Computed values

According to PET-OMat-S (machine-learned potential), ScInGa₂B₄N₈ (space group No. 5) has a volume of the unit cell of 287.5 Å³, a number of formula units Z of 2 and a volume per atom of 8.985 Å³.
According to r2SCAN, Hf₈C₃N₄ (space group No. 12) has a volume of the unit cell (Z = 2) of 382.2 Å³ and a volume per atom of 12.74 Å³.
According to PBEsol, LiVS2 (space group R3m) has a volume of the unit cell (hexagonal axes, 12 atoms) of 167.6 Å³ and a volume per atom of 13.97 Å³.
At the GFN1-xTB (tight binding) level, Ir8Ni (space group Immm) shows a volume of the unit cell of 272.4 Å³ and a number of formula units Z of 2.
According to PBEsol, rock-salt AgCl (space group No. 225) has a volume of the unit cell (Z = 4) of 161.4 Å³.
At the SCAN level, In₂BN₃ (space group No. 156) shows a volume of the unit cell (12 atoms) of 148.2 Å³ and a volume per atom of 12.35 Å³.
According to MACE-MPA-0 (machine-learned potential), ordered Ca₂IrIn₀.₅Ga₀.₅N (space group No. 139) has a volume of the unit cell of 403.8 Å³ and a number of atoms in the cell of 20.
According to PBEsol, LuGa₂AlO₆ (space group No. 8) has a volume of the unit cell of 227.4 Å³ and a number of atoms in the cell of 20.
At the rev-vdW-DF2 level, stibnite Sb₂S₃ (space group No. 62) shows a volume of the unit cell (Z = 4) of 484.7 Å³.
According to r2SCAN, ZnSeO₄ (space group No. 82) has a volume of the unit cell (12 atoms) of 200.6 Å³.
At the PBEsol level, Ta₂Ge (space group No. 164) shows a volume of the unit cell of 53.29 Å³ and a number of atoms in the cell of 3.
At the r2SCAN level, La₄Ge₃ (space group No. 220) shows a volume of the unit cell of 830.2 Å³ and a number of atoms in the cell of 28.
According to LDA, Ti4CN3 (space group Pm-3m) has a volume of the unit cell of 73.77 Å³, a number of atoms in the cell of 8 and a volume per atom of 9.221 Å³.
According to r2SCAN, W₃AlN₄ (space group No. 42) has a volume of the unit cell (64 atoms) of 633.1 Å³.
According to PET-MAD-S 1.6 (machine-learned potential), ordered Cs₀.₇₅Rb₀.₂₅F (space group No. 221) has a volume of the unit cell of 209.2 Å³ and a number of atoms in the cell of 8.
At the r2SCAN level, YAu₂In₄ (space group No. 11) shows a volume of the unit cell (14 atoms) of 317.7 Å³.
At the LDA level, Ca3GeO (space group Imma) shows a volume of the unit cell of 400.0 Å³ and a number of formula units Z of 4.
According to HSE06, ZnAl₂SiN₄ (space group No. 6) has a volume of the unit cell (Z = 1) of 82.99 Å³.
At the r2SCAN+SOC level, Pb₄Bi (space group No. 164) shows a volume of the unit cell (5 atoms) of 158.0 Å³.
According to r2SCAN, Sc₆CoNi₂ (space group No. 71) has a volume of the unit cell (36 atoms) of 673.9 Å³.
According to r2SCAN, BaAc₂MgO₅ (space group No. 140) has a volume of the unit cell (36 atoms) of 597.2 Å³.
According to r2SCAN, BaSnTe₂ (space group No. 166) has a volume of the unit cell (hexagonal axes, 12 atoms) of 460.2 Å³ and a volume per atom of 38.35 Å³.
According to r2SCAN, Ni₅IrGe₃ (space group No. 38) has a volume of the unit cell of 218.0 Å³ and a number of formula units Z of 2.
At the optPBE-vdW level, AgCu (space group No. 166) shows a volume of the unit cell (hexagonal axes) of 91.82 Å³ and a number of atoms in the cell of 6.
According to r2SCAN, Pd6AuSb (space group P-6m2) has a volume of the unit cell (8 atoms) of 126.9 Å³.
According to PBE+D3(BJ), ordered In₀.₅Ga₀.₅N (space group No. 156) has a volume of the unit cell of 55.07 Å³ and a number of atoms in the cell of 4.
At the rev-vdW-DF2 level, CaMg2Bi2 (space group P-3m1) shows a volume of the unit cell (Z = 1) of 149.7 Å³.
At the PBEsol level, NbMnRuGa (space group No. 216) shows a volume of the unit cell of 219.8 Å³ and a number of atoms in the cell of 16.
According to PET-MAD-S 1.6 (machine-learned potential), PdAl₂ (space group No. 225) has a volume of the unit cell (12 atoms) of 207.1 Å³.
At the PBE+U level, Co3Sb4O6F6 (space group I-43m) shows a volume of the unit cell of 569.6 Å³ and a number of formula units Z of 2.
At the SevenNet-0 (machine-learned potential) level, Ir₂Co₃Ni (space group No. 12) shows a volume of the unit cell (12 atoms) of 145.9 Å³ and a volume per atom of 12.16 Å³.
At the r2SCAN+rVV10 level, NbNi₄Cu₄InGa₆ (space group No. 215) shows a volume of the unit cell (Z = 1) of 209.9 Å³.